Q: What does HSE06 hybrid DFT give for BaO<sub>3</sub>V (C222<sub>1</sub>)?
A: The calculated direct band gap is 2.31 eV.

Task: estimate the r2SCAN meta-GGA result for AlCo<sub>3</sub>Sc<sub>2</sub> (P6<sub>3</sub>/mmc).
Answer: σ<sub>abs</sub>/V for a small spherical nanoparticle in water at λ = 400–700 nm 16 μm²/μm³ and σ<sub>abs</sub>/V for a small spherical nanoparticle in water at λ = 700–1350 nm 4.4 μm²/μm³

Q: What does r2SCAN meta-GGA give for Ag<sub>2</sub>CSc<sub>3</sub> (Cmmm)?
A: The C<sub>11</sub> is 180 GPa, the C<sub>12</sub> is 77.6 GPa, the C<sub>13</sub> is 55.8 GPa, the C<sub>22</sub> is 130 GPa, the C<sub>23</sub> is 49.7 GPa and the C<sub>33</sub> is 155 GPa.

Q: What does r2SCAN meta-GGA give for La<sub>8</sub>O<sub>21</sub>Pd<sub>4</sub> (P6<sub>3</sub>cm)?
A: The number of electrons in occupied 5d states per La atom is 1.1, the occupied La 5d band centre relative to E<sub>F</sub> is -2.57 eV, the number of electrons in occupied 4f states per La atom is 0.2, the occupied La 4f band centre relative to E<sub>F</sub> is -1.63 eV, the number of electrons in occupied 4d states per Pd atom is 7.8 and the occupied Pd 4d band centre relative to E<sub>F</sub> is -3.82 eV.

Q: What does M06 give for Al<sub>8</sub>AsGa<sub>2</sub>P<sub>4</sub>Sb<sub>5</sub> (C2) (under biaxial strain of +1% in the (001) plane)?
A: The calculated minimum direct band gap is 1.863 eV.

Q: What does r2SCAN+rVV10 shifted to the HSE06 gap give for C<sub>7</sub>H<sub>9</sub>ClO<sub>3</sub> (P2<sub>1</sub>)?
A: The b-axis refractive index at 589 nm is 1.65, the refractive index at 589 nm for light polarized at 31° to a is 1.66 and the principal refractive index at 589 nm (axis inclined 27° to c) is 1.80.

Task: estimate the r2SCAN with HSE06 band edges result for a Mo vacancy (V<sub>Mo</sub>) in In<sub>2</sub>MoO<sub>6</sub> (P4<sub>2</sub>/mnm) (remark: further charges may be stable).
Answer: number of unpaired electrons (q = +4) 0.00, number of unpaired electrons (q = +3) 1, number of unpaired electrons (q = +1) 1, number of unpaired electrons (q = 0) 2, number of unpaired electrons (q = -5) 1 and number of unpaired electrons (q = -6) 0.00

Task: estimate the r2SCAN+rVV10 with HSE06 band edges result for F on O's site in C4H2Cl2N4O2 (C2/c) (site 8f at 0.02 0.16 0.08, in equilibrium with the phases into which the crystal would decompose).
Answer: defect formation energy at mid-gap 0.61 eV

Task: estimate the r2SCAN meta-GGA result for Au<sub>4</sub>Ba<sub>2</sub>InSi<sub>3</sub> (P-4m2).
Answer: σ<sub>abs</sub>/V for a small spherical nanoparticle in water at λ = 400–700 nm 21 μm²/μm³ and σ<sub>abs</sub>/V for a small spherical nanoparticle in water at λ = 700–1350 nm 7.2 μm²/μm³

Q: What does r2SCAN meta-GGA give for O<sub>12</sub>RbSe<sub>2</sub>V<sub>3</sub> (P6<sub>3</sub>)?
A: The ΔE<sub>hull</sub> is 0.0 meV atom⁻¹, the energy of cohesion is 4.94 eV/atom and the ρ<sub>calc</sub> is 3.88 g/cm3.

Q: What does r2SCAN with HSE06's shift give for amorphous Ge<sub>26</sub>Se<sub>56</sub>S<sub>18</sub> (remark: a learned potential made the glass; this method failed a lab check: Tauc gap, between like materials)?
A: The calculated Tauc bandgap E<sub>g</sub> is 1.920 eV.

Q: What does r2SCAN with spin–orbit coupling give for V6Sn2C (P-62m)?
A: The magnetocrystalline anisotropy K is 0.18 MJ/m³ and the MAE is 0.025 meV per magnetic atom.

Q: What does HSE06 with spin–orbit coupling give for electrons in Hf2ZrGeO8 (I-42m)?
A: The S (300 K, doping 1e+18 cm⁻³) is -708 μV K⁻¹, the S (300 K, doping 1e+19 cm⁻³) is -510 μV K⁻¹, the S (300 K, doping 1e+20 cm⁻³) is -317 μV K⁻¹ and the S (300 K, doping 1e+21 cm⁻³) is -150 μV K⁻¹.

Q: What does r2SCAN+U+rVV10 give for Co<sub>5</sub>NiO<sub>12</sub> (P-1) (absolute temperature 600 K)?
A: The median mean free path of heat carriers is 37 nm, the median phonon group velocity (heat-carrying modes) is 5.1 km/s and the median heat-carrier lifetime is 7.0 ps.

Q: What does vdW-DF-cx give for TiRh (P4/mmm)?
A: The spin moment of titanium is 0.00 μB.

Task: estimate the r2SCAN meta-GGA result for SrIrIn (C2/m).
Answer: σ<sub>abs</sub>/V for a small spherical nanoparticle in water at λ = 400–700 nm 16 μm²/μm³ and σ<sub>abs</sub>/V for a small spherical nanoparticle in water at λ = 700–1350 nm 7.5 μm²/μm³